Li2CrO3 in No. 70 / r²SCAN / magnetic moment 0.00 μB per formula unit
BaMn2SbAs in No. 107 / r²SCAN / magnetic moment 0.00 μB per formula unit
Ca2ScNbO6 in No. 12 / r²SCAN / magnetic moment 0.00 μB per formula unit
ScTiCo2 in No. 139 / GGA-PBEsol (remark: another spin order may be lower) / magnetic moment 0.92 μB per formula unit
double perovskite Gd2ZnTiO6 / r²SCAN / magnetic moment 0.00 μB per formula unit
ZrN in No. 166 / r²SCAN / magnetic moment 0.00 μB per formula unit
NaIr3O9 in P-3m1 / r²SCAN / magnetic moment 2.13 μB per formula unit
MnCrF3 in Pm-3m / r²SCAN+U / magnetic moment 0.00 μB per formula unit